Na [P63/mmc] was studied in DFT-PBEsol, where its cell volume equals 72.70 Å³ and its number of atoms in the cell equals 2.